Calculations on cesium lanthanum lutetium sulfide (Cs2LaLuS4) (P-3m1, no. 164) with r²SCAN+rVV10 yield an electrons per atom (filled shells, Lu 4f) of 14, a band centre from the valence band top (filled shells, Lu 4f) of -3.66 eV, an electrons per atom (filled shells, S 3p) of 4.9 and a band centre from the valence band top (filled shells, S 3p) of -1.23 eV.